DFT results

PbSiAs2 (space group P3m1) by PBEsol → unit cell volume 106.7 Å³, number of atoms in the cell 4
RbLiS (space group P4/nmm) by PBEsol → unit cell volume (Z = 2) 137.7 Å³, volume per atom 22.95 Å³
Sr4SeS3 (space group Pm-3m) by PET-OMat-S (machine-learned potential) → unit cell volume 230.1 Å³, number of formula units Z 1, volume per atom 28.76 Å³
HfZrSnSe6 (space group P3m1) by PBE+D3(BJ) → unit cell volume (9 atoms) 223.1 Å³
NbSiC2 (space group P3m1) by PBE → unit cell volume (Z = 4) 198.0 Å³
VBO4 (space group I-4) by r²SCAN+U → unit cell volume (Z = 2) 166.9 Å³, volume per atom 13.91 Å³
LiCaMg4Cr4Si5O20(AsO4) (space group I-4c2) by r²SCAN+U → unit cell volume 1621 Å³, number of atoms in the cell 160
RaLaF5 (space group C2/c) by r2SCAN → unit cell volume 485.0 Å³, number of atoms in the cell 28, volume per atom 17.32 Å³
Nd2Tb4O9 (space group C2/m) by r2SCAN → unit cell volume (30 atoms) 438.6 Å³
SrCaCu2O4 (space group I4/mmm) by r²SCAN+U → unit cell volume 199.8 Å³, number of formula units Z 2
BaSrCl4 (space group P4/mmm) by PBEsol → unit cell volume 177.0 Å³, number of formula units Z 1
Ba16Zr3Ti12WO48 (space group R3m) by r2SCAN → unit cell volume (hexagonal axes) 3202 Å³, number of formula units Z 3
hcp Ni (space group P63/mmc) by PBE → unit cell volume 21.80 Å³, number of atoms in the cell 2, volume per atom 10.90 Å³
K3Ag2AuCl6 (space group C2/m) by PBEsol → unit cell volume (24 atoms) 890.1 Å³
Sr2PtAuAl12 (space group I4/mmm) by PET-OMAD-S (machine-learned potential) → unit cell volume (32 atoms) 640.0 Å³
C15H12AgN3O3S (space group P-1) by r²SCAN+rVV10 → unit cell volume (70 atoms) 704.9 Å³